Simulation summary

At the MACE-MPA-0 (machine-learned potential) level, tetragonal Mn2Fe3Ni2 (#107) shows a bulk modulus of 157 GPa.
According to r2SCAN meta-GGA, orthorhombic Ti6CuZn5 (#65) has a bulk modulus of 120 GPa.